Calculations on molybdenum borocarbide (Mo2BC) (#63) with DFT (r2SCAN) yield a reflectivity at 58.4 nm (TDDFT) of 34.8 %, a reflectivity at 30.4 nm (TDDFT) of 2.22 %, an absorption length at 58.4 nm (TDDFT) of 5.4 nm and an absorption length at 30.4 nm (TDDFT) of 8.2 nm.